HSE06 gives a (010)-oriented surface of orthorhombic BaTiOF₄ (Pbcm, #57) (terminated by 3 F over Ba, from the bulk band edges) a valence band maximum below the vacuum level of 7.60 eV.
LDA gives a neutral Se-on-S antisite in a sheet of ZnPSeS2 (30-atom cell) a valence band maximum below the vacuum level of 5.90 eV.